Calculated properties

compound	symmetry	case	method	Sommerfeld coefficient γ [mJ/(mol K²)]
Ni2AuZn	Pmmn	(100) surface, 10.6 Å film	PBEsol+DMFT	17.684
TaMoN	Cm, No. 8	-	PBEsol+DMFT	5.205
Pd$_8$InGa$_2$	Immm, No. 71	-	PBEsol+DMFT	7.59
TiSi	P4/mmm	-	PBEsol+DMFT	2.722